Calculated properties

[SevenNet-0 (machine-learned potential)] AlPtZr in P63/mmc: unit cell volume = 105.2 Å³, number of atoms in the cell = 6
[PBEsol] K5H3F2 in C2/m: unit cell volume (Z = 2) = 407.2 Å³
[TPSS] CdZnGa4O8 in F-43m: unit cell volume = 626.5 Å³, number of atoms in the cell = 56
[PET-OMat-S (machine-learned potential)] half-Heusler CoZrAs: unit cell volume = 198.8 Å³, number of atoms in the cell = 12